Simulation summary

Ru₂CuAl (Fm3̄m) / PET-OMat-S (machine-learned potential) / lowest optical phonon frequency at Γ (imaginary shown as negative): 137.1 cm^-1